{"compound": "crystalline Ta3Pt on a HfSiO4 substrate, with 4.5 interfacial O atoms per nm²", "method": "r2SCAN with HSE06 band edges", "remark": "a learned potential made the glass; doubtful", "φ_Bp [eV]": 4.221}
{"compound": "Ca3Cu6Zn2", "space_group": "Im-3m", "method": "r2SCAN", "real part of the dielectric function at 633 nm": -10, "Im(ε) at 633 nm": 9.0}
{"compound": "Y4RuZn3", "space_group": "Pmmm", "method": "r2SCAN", "unscreened intraband plasma energy [eV]": 3.91, "minimum unscreened ħω_p over polarizations [eV]": 3.21, "energy of the lowest plasmon mode [eV]": 12.50, "solar absorptivity of the opaque material [%]": 45, "T_vis of a 10 nm film [%]": 26, "width of the photon-energy range with hyperbolic dispersion [eV]": 0.00}
{"compound": "SrAg2S2", "space_group": "P-3m1", "method": "r2SCAN", "elastic modulus c11 [GPa]": 99.1, "elastic modulus c12 [GPa]": 42.7, "elastic modulus c13 [GPa]": 41.6, "elastic modulus c33 [GPa]": 95.6, "elastic modulus c44 [GPa]": 22.8, "elastic modulus c14 [GPa]": 5.0}
{"compound": "MnRhSn", "space_group": "P6_3/mmc", "method": "r2SCAN", "number of 5p electrons per tin atom in filled states": 3.0, "band center ε_5p − E_F of occupied Sn states [eV]": -3.88}
{"compound": "AgCd2InS4", "space_group": "I-42m", "system": "at a pressure of 6 GPa", "method": "evGW0@PBEsol", "calculated direct band gap [eV]": 1.708}
{"compound": "Zn3Ti on a HfO2 substrate", "method": "r2SCAN with HSE06 band edges", "remark": "a learned potential made the glass; doubtful", "φ_Bp [eV]": 4.148}
{"compound": "RuRh2Al3", "space_group": "P4/mmm", "system": "neutral Al vacancy (14-fold site), 24-atom cell", "method": "HSEsol", "density of states within about 0.4 eV of the Fermi energy [states/eV per atom]": 0.339}
{"compound": "Ni6OF11", "space_group": "Cm", "method": "r2SCAN+U", "ratio of bulk modulus to shear modulus": 2.85, "v_l [km s⁻¹]": 6.14, "transverse acoustic velocity [km s⁻¹]": 3.00, "v_m [km s⁻¹]": 3.37, "Debye temperature T_D [K]": 450, "minimum lattice thermal conductivity κ_min [W/(m·K)]": 1.4}
{"compound": "amorphous Ge16Se84", "method": "r2SCAN+rVV10", "remark": "a learned potential made the glass", "electronic dielectric constant": 6.82, "static dielectric constant κ": 8.67}
{"compound": "Ca2Au4Ga3Sn", "space_group": "P-4m2", "method": "r2SCAN", "modulus of rigidity [GPa]": 18.4, "modulus of elasticity [GPa]": 51.3, "Poisson's ratio ν": 0.39, "ρ [g/cm^3]": 9.36, "incompressibility K [GPa]": 76.3, "universal elastic anisotropy index": 0.77}
{"compound": "BaSr6Mg2", "space_group": "C2/m", "method": "r2SCAN", "number of 5p electrons per barium atom in filled states": 6.0, "band center ε_5p − E_F of occupied Ba states [eV]": -14.55}
{"compound": "ilmenite-type ZnSnO3", "space_group": "R-3", "method": "r2SCAN", "volume [Å3/atom]": 11.5}
{"compound": "Nb12MoO33", "space_group": "P1", "method": "r2SCAN", "highest longitudinal-optic (LO) polar mode frequency [1/cm]": 1009}
{"compound": "Bi2MgSe4", "space_group": "Fd-3m", "method": "r2SCAN+rVV10", "elastic modulus c11 [GPa]": 67.8, "elastic modulus c12 [GPa]": 47.0, "elastic modulus c44 [GPa]": 19.8}
{"compound": "Ba4IrSn", "space_group": "C2/c", "method": "r2SCAN", "ρ × λ (worst axis) [×10⁻¹⁶ Ω m²]": 93.8, "spin polarization P of the electric current [%]": 13}
{"compound": "Ba2TaO4", "space_group": "I4/mmm", "method": "PBEsol with spin–orbit coupling", "T_c (μ* = 0.10) [K]": 0.61, "T_c (μ* = 0.16) [K]": 0.00}
{"compound": "FrGaGe", "space_group": "P-6m2", "method": "r2SCAN", "nearest-neighbour Ga–Ge distance [angstrom]": 2.47, "nearest-neighbour Fr–Ga distance [angstrom]": 4.02}
{"compound": "WMoS4", "space_group": "P-3m1", "system": "H(i) center, in the growth regime where the defect forms most readily", "method": "r2SCAN+rVV10 with HSE06 band edges", "formation energy at the VBM for charge state +1 [eV]": 1.40, "formation energy at the VBM for charge state -1 [eV]": 3.31}
{"compound": "wurtzite AlN", "space_group": "P63mc", "system": "Mg on Al's site next to a vacancy of N", "method": "r2SCAN", "charge-state transition level (2+/+) referenced to the VBM [eV]": 0.56, "charge-state transition level (+/0) referenced to the VBM [eV]": 0.96, "acceptor ionization energy (0/-) [eV]": 4.22, "charge-state transition level (-/2-) referenced to the VBM [eV]": 4.91}
{"compound": "germanium-I(111) surface", "system": "Ge termination above Ge, from the bulk band edges", "method": "HSE06", "surface EA [eV]": 4.10, "experimental value": "surface electron affinity 4.13 eV (single crystal, (111) face, photoelectric threshold minus gap)"}
{"compound": "Cu2Br3Cl", "space_group": "C2/m", "method": "r2SCAN+rVV10 shifted to the HSE06 gap", "principal refractive index at 589 nm (axis inclined 61° to c)": 1.99, "RI at 589 nm (along b)": 2.71, "n (λ = 589 nm, E at 20° to a)": 3.38}
{"compound": "BaLa3", "space_group": "R-3m", "method": "r2SCAN", "plasma frequency ω_p [eV]": 2.28, "root-mean-square Fermi velocity [×10⁵ m/s]": 2.68, "ρλ [×10⁻¹⁶ Ω m²]": 27.4, "ħω_p,min [eV]": 2.19, "largest principal plasma frequency [eV]": 2.45, "resistivity scaling figure of merit ρλ for the best axis [×10⁻¹⁶ Ω m²]": 24.0}
{"compound": "non-crystalline Fe59Ta15Co5P21", "method": "r2SCAN", "remark": "a learned potential made the glass", "mass density [g/cm^3]": 9.126, "average coordination number": 12.0, "mean bond length ⟨d⟩ [angstrom]": 2.611, "formation energy [eV atom⁻¹]": -0.152}